First-principles data

Q: What does PBEsol give for cubic CaMg₃S₄ (space group Pm-3m)?
A: The polycrystalline shear wave velocity is 4.304 km/s and the elastic-constant Debye temperature T_D is 533.5 K.